In<sub>0.125</sub>Al<sub>0.375</sub>Ga<sub>0.5</sub>N/Al<sub>x</sub>Ga<sub>1−x</sub>N (x = 0.125) interface (substrate: GaN(0001)) / HSE06 + spin-orbit coupling / calculated E<sub>g</sub>(Al<sub>0.125</sub>Ga<sub>0.875</sub>N) 3.47 eV